We ran DFT-PBE on hemimorphite (Zn4Si2O7(OH)2·H2O) and found that its density is 3.34 g/cm³, its energy above competing phases is 17 meV/atom and its cohesive energy is 4.41 eV/atom. Experiment gives it a density of 3.5 g/cm³ (hemimorphite, specific gravity of mineral).
When BaLaCuO4 (I4mm) is calculated with DFT-r2SCAN, the density is 6.83 g/cm³ and the cohesive energy is 5.46 eV/atom.
We ran r2SCAN+rVV10 on LuAgS2 (I41md) and found that its density is 6.97 g/cm³ and its cohesive energy is 4.98 eV/atom.
We ran DFT-r2SCAN on ZrSnO4 (Cmmm) and found that its density is 6.06 g/cm³, its energy above competing phases is 41 meV/atom and its cohesive energy is 6.15 eV/atom.
We ran DFT-r2SCAN on KVO3 (C2/c) and found that its density is 3.06 g/cm³, its energy above competing phases is 125 meV/atom and its cohesive energy is 5.23 eV/atom. In experiments on KVO3 (orthorhombic, Pbcm), the density is 2.848 g/cm³ (calculated from measured cell, X-ray density).
We ran r2SCAN+U on Cs3Li2Mn2O8 (Cm) and found that its density is 3.70 g/cm³ and its states at Fermi level is 0.60 per eV per atom.
When TiW2C3 (R3m) is calculated with DFT-r2SCAN, the density is 12.10 g/cm³, the cohesive energy is 7.67 eV/atom and the states at Fermi level is 0.09 per eV per atom.
We ran DFT-PBEsol on wurtzite AlSb (P63mc) and found that its density is 4.242 g/cm³, its mean distance to the nearest neighbour is 2.662 Å, its lattice constant a is 4.338 Å, its lattice constant c is 7.145 Å and its mean distance from the Sb site to its 4 nearest neighbours is 2.664 Å. Experimentally, AlSb (cubic, F-43m) has a density of 4.26 g/cm³ (298 K).
When CsCl-type VTc is calculated with DFT-r2SCAN, the density is 9.10 g/cm³, the cohesive energy is 5.92 eV/atom and the states at Fermi level is 0.32 per eV per atom.
When BaCuSi2O6 (Pmmm) is calculated with DFT-r2SCAN, the density is 5.92 g/cm³, the energy above competing phases is 577 meV/atom, the cohesive energy is 5.35 eV/atom and the states at Fermi level is 0.11 per eV per atom.
When YBiO2Br2 (P21/m) is calculated with DFT-r2SCAN, the density is 6.29 g/cm³.
We ran r2SCAN+U on AgCuNiF6 (Pc) and found that its density is 5.12 g/cm³ and its states at Fermi level is 0.109 per eV per atom.
When Pd3TlInS2 (R-3m) is calculated with DFT-r2SCAN, the density is 8.48 g/cm³, the energy above competing phases is 46 meV/atom, the cohesive energy is 3.73 eV/atom and the states at Fermi level is 0.30 per eV per atom.
We ran DFT-r2SCAN on Li3MgOsO5 (C2/c) and found that its density is 5.82 g/cm³ and its cohesive energy is 4.89 eV/atom.
When BaO2 (Pnma) is calculated with DFT-r2SCAN, the density is 5.62 g/cm³ and the cohesive energy is 4.64 eV/atom. In experiments on BaO2 (tetragonal, I4/mmm), the density is 5.43 g/cm³.
When LaRhIn2 (Cmcm) is calculated with DFT-r2SCAN, the density is 8.42 g/cm³, the energy above competing phases is -47 meV/atom, the cohesive energy is 4.31 eV/atom and the states at Fermi level is 0.40 per eV per atom.
We ran r2SCAN+rVV10 on VReO6 (Cm) and found that its density is 5.02 g/cm³, its energy above competing phases is 55 meV/atom and its cohesive energy is 5.72 eV/atom.
We ran r2SCAN+rVV10 on ZrAsSe (P4/nmm) and found that its density is 6.90 g/cm³, its cohesive energy is 5.14 eV/atom and its states at Fermi level is 0.35 per eV per atom.
We ran r2SCAN+rVV10 on β-HgS (F-43m) and found that its density is 7.54 g/cm³, its energy above competing phases is 42 meV/atom and its cohesive energy is 2.11 eV/atom. In experiments on it, the density is 7.73 g/cm³ (cubic, black, 293 K) and the cohesive energy is 2.06 eV per atom (four-coordinate structure).
We ran optB86b-vdW on Cd(NH3)I2 (R3m) and found that its density is 3.72 g/cm³ and its energy above competing phases is 42 meV/atom.
We ran DFT-r2SCAN on NaSrTc2O6 (I-42m) and found that its density is 5.68 g/cm³, its energy above competing phases is 3 meV/atom, its cohesive energy is 5.34 eV/atom and its states at Fermi level is 0.44 per eV per atom.
We ran DFT-PBE on ZnBe2Cl6 (P-4n2) and found that its density is 2.16 g/cm³, its energy above competing phases is 13 meV/atom and its cohesive energy is 3.27 eV/atom.
We ran DFT-r2SCAN on HfCuSiAs (P4/nmm) and found that its density is 9.03 g/cm³, its energy above competing phases is 11 meV/atom, its cohesive energy is 5.04 eV/atom and its states at Fermi level is 0.149 per eV per atom.
We ran DFT-r2SCAN on BaAuPb3 (I4mm) and found that its density is 9.97 g/cm³, its energy above competing phases is -2 meV/atom, its cohesive energy is 3.26 eV/atom and its states at Fermi level is 0.31 per eV per atom.